Calculated properties

| Crystal | Symmetry | Functional | Remark | Result |
|---|---|---|---|---|
| potassium lithium yttrium hydride (K₄Li₂Y₃H₁₀) | I4mm | DFT (PBE) | - | magnetic moment 0.00 μB per formula unit |
| rubidium calcium cerium selenide (Rb₃CaCe₂Se₆) | C2/m | r2SCAN+rVV10 | - | total magnetic moment per formula unit 0.00 μB |
| SnMo6S8 | R-3 | r2SCAN meta-GGA | - | magnetic moment 0.00 μB per formula unit |
| VO2(B) | C2/m | HSE06 hybrid DFT | the magnetic order is undecided | total magnetic moment per formula unit 0.00 μB |
| TiO₇N₂ | C2/c | r2SCAN+rVV10 | - | magnetic moment 0.00 μB/formula unit |
| Cd2SnSiAs4 | I-4 | r2SCAN+rVV10 | - | total spin moment per formula unit 0.00 μB |
| molybdenum vanadium telluride (MoVTe₄) | P-6m2 | r2SCAN0 | - | magnetic moment 1.00 μB/formula unit |
| CsSiI₃ | R3m | r2SCAN+rVV10 | - | total spin moment per formula unit 0.00 μB |
| GaIrCaSrO₆ | Cm | rMS-RPBEl | another spin order may be lower | total spin moment 1.98 μB per formula unit |
| orthorhombic FeLaO₃ | Pnma | DFT (PBE) | in its own antiferromagnetic order | net magnetic moment per formula unit 0.00 μB |
| sodium yttrium indium oxide (Na₄Y₃InO₈) | C2 | r2SCAN meta-GGA | - | magnetic moment per formula unit 0.00 μB |
| Sc₇Sb₂Te₂ | Imm2 | r2SCAN+rVV10 | the magnetic order is undecided | magnetic moment 0.96 μB/formula unit |
| lithium iridium oxide (Li₄IrO₄) | C2/m | HSE06 hybrid DFT | not the ground state | magnetic moment per formula unit 3.00 μB |
| MgCuTe₂Se₂O₁₀ | P-1 | r2SCAN+U+rVV10 | - | magnetic moment 0.00 μB/formula unit |
| Cr4OSe3Cl4 | Pmm2 | DFT (PBE) | another spin order may be lower | net moment 12.06 μB per formula unit |
| strontium magnesium manganese oxide (SrMg₁₄MnO₁₆) | Pmmm | r2SCAN+U | - | total spin moment 0.00 μB per formula unit |
| CdCN2 | I-4m2 | r2SCAN meta-GGA | - | magnetic moment 0.00 μB per formula unit |
| MnCrAsF | P4₂/nmc | r2SCAN+rVV10 | - | magnetic moment per formula unit 0.00 μB |
| potassium gold bromide (KAuBr₄) | I4/mcm | DFT (PBE) | - | net moment 0.00 μB/formula unit |
| cobalt nickel silicide (CoNiSi) | Pnma | r2SCAN meta-GGA | the magnetic order is undecided | total magnetic moment per formula unit 1.3 μB |
| Fe-Rh-Pt compound Fe₂Rh₅Pt | I4/mmm | OFR2 | - | net magnetic moment 7.79 μB per formula unit |
| potassium sodium platinum germanide (K₂NaPtGe₄) | Pmmn | r2SCAN+rVV10 | - | magnetic moment per formula unit 0.00 μB |
| BiAsI4Cl2 | P-1 | r2SCAN+D4 | - | total magnetic moment 0.00 μB/formula unit |
| In-Sn compound In₄Sn | R-3m | r2SCAN+rVV10 | - | total magnetic moment 0.00 μB/formula unit |
| cesium sodium europium chloride (Cs₂NaEuCl₆) | Fm-3m | DFT (PBE) | - | magnetic moment per formula unit 6.0 μB |
| nickel germanide (Ni₂Ge) | Pnma | r2SCAN meta-GGA | - | net moment per formula unit 0.00 μB |
| tantalum nitride (Ta₂N₃) | P-3m1 | r2SCAN+rVV10 | - | net magnetic moment per formula unit 0.00 μB |
| Li3Mn2USe6 | C2/m | r2SCAN meta-GGA | - | net magnetic moment per formula unit 11.00 μB |
| molybdenum fluoride (MoF₅) | C2/m | rev-vdW-DF2 | other calculations of this phase find no net moment | net moment per formula unit 1.00 μB |
| barium rhodium cobalt antimonide (BaRhCoSb₂) | I-4m2 | HSE06 hybrid DFT | another spin order may be lower | total magnetic moment 1.93 μB/formula unit |
| Cr-Co-Ga compound CrCoGa₂ | Fm-3m | r2SCAN meta-GGA | - | magnetic moment 3.23 μB/formula unit |
| Si₃C₂ | R3m | r2SCAN+rVV10 | - | total spin moment 0.00 μB per formula unit |